Task: estimate the M11-L result for orthorhombic Cu2 Ge1 S2 Se1 (space group Imm2, orthorhombic) (+1% biaxial strain parallel to (001)).
Answer: mean density of states in a window of roughly ±0.2 eV centred on EF 0.045 states/eV per atom

Task: estimate the r²SCAN result for rhombohedral Ga1 O7 Rb1 Se2 (space group R-3m, rhombohedral).
Answer: calculated electronic band gap 3.2 eV

Task: estimate the AM05 result for monoclinic N3 Nb2 Ta1 (space group Cm, monoclinic).
Answer: mean density of states in a window of roughly ±0.2 eV centred on EF 0.096 states/eV per atom

Q: What does r2SCAN+U give for triclinic Cr1 Mn1 O6 W1 (space group P-1, triclinic)?
A: The unsigned on-site spin magnetic moment (Mn, w/ SOC) is 3.47 Bohr magnetons and the unsigned on-site spin magnetic moment (Cr, w/ SOC) is 2.32 Bohr magnetons.